DFT results

Formula & Symmetry & Case & Functional & Work function Φ [eV] \\
\hline
BiPdS & P2$_{1}$3 & (201) slab & RPBE & 4.52 \\
Ga$_{2}$Sc & Cmcm & (011) slab & r2SCAN+rVV10 & 4.16 \\
AuCr$_{4}$InS$_{8}$ & F$\bar{4}$3m & (311) slab, terminated by a half-occupied layer of S over Cr, 2 S, S, S and Au & r²SCAN & 5.68 \\
TbNiGa & Pnma & (100) surface, ending in Tb over Tb & r²SCAN & 3.02 \\
Sc$_{4}$Y & I4/mmm & (110) slab, d$_{slab}$ = 9.3 Å & HISS & 2.70 \\
ScTi5N4 & Pmmm & (011) surface & r²SCAN & 3.66 \\
As$_{2}$EuRu$_{2}$ & - & (101)-oriented film, thickness of about 8 Å, with substitution of the outermost As by P & r²SCAN & 4.55 \\
Ni$_{2}$Sc & Fd$\bar{3}$m & (110) slab, terminated by ScNi over Ni & r²SCAN & 3.54 \\
Ni3Pt & I4/mmm & (101) surface, ending in Ni over Pt & r²SCAN & 4.66 \\
Ag$_{2}$Pd$_{3}$S & P4$_{1}$32 & (111) slab, terminated by Pd$_{3}$S over Ag & r²SCAN & 4.41 \\
GeNbPt & Pnma & (001) slab, d$_{slab}$ = 7.5 Å & r2SCAN+SOC & 4.47 \\
Pd$_{5}$Zn & P$\bar{6}$2m & (10$\bar{1}$0) slab, d$_{slab}$ = 8.2 Å & MS-B86bl & 4.41 \\
EuRhSi$_{3}$ & I4mm & (001) slab, terminated by Eu over Si & r²SCAN & 2.45 \\
NiNdGe$_2$(110) surface & #63 & treated as non-magnetic & r²SCAN & 3.16 \\
KSbTe & P21/m & (001) surface & r2SCAN+rVV10 & 3.51 \\
InAlBi2 & I-42d & (001) surface, ending in InAl over 2 Bi & r2SCAN+rVV10 & 4.29 \\
Ag$_{4}$Sn$_{4}$Y$_{3}$ & Immm & (100) slab, terminated by Ag4Sn4Y3 over Ag4Sn4Y3 & r²SCAN & 4.19 \\
Mg$_{3}$Rh$_{4}$Ti & R$\bar{3}$m & (11$\bar{2}$0) slab, d$_{slab}$ = 6.5 Å & HSE & 4.28 \\
GeNiV & Pnma & (101) slab, spin polarization neglected & GGA-PBEsol & 4.42 \\
HO$_{8}$Sr$_{9}$ & I4/mmm & (001) slab & r2SCAN+rVV10 & 2.88 \\
Co2Pt2Cu & Imm2 & (110) surface, 8.5 Å film & r²SCAN & 5.15 \\
TiAl2Ge & I4/mmm & (114) surface & r²SCAN & 4.20 \\
CeInPt$_{4}$ & F$\bar{4}$3m & (110) slab, terminated by 2 Pt over CePt$_{2}$In & r²SCAN & 4.35 \\
ε-FeSi & - & (111) slab, terminated by a half-occupied layer of Fe over 3 Si & r²SCAN & 4.52 \\